| compound | symmetry | method | result |
|---|---|---|---|
| Ti<sub>8</sub>Bi | I4/mmm, no. 139 | r2SCAN | C<sub>abs</sub>/V of a small sphere in water (400–700 nm) 13 μm²/μm³; C<sub>abs</sub>/V of a small sphere in water (700–1350 nm) 4.2 μm²/μm³ |
| K<sub>2</sub>NiP | Cmcm, no. 63 | r2SCAN | mass per unit volume 2.74 g/cc; decomposition energy (negative if stable) 48 meV per atom; N(E<sub>F</sub>) 0.26 per eV per atom |